Calculated properties

| Crystal | Space group | Theory | Cell volume V (Z = 4) [Å³] |
|---|---|---|---|
| AlCrSe₃ | Cmc2₁, orthorhombic | r²SCAN+rVV10 | 448.4 |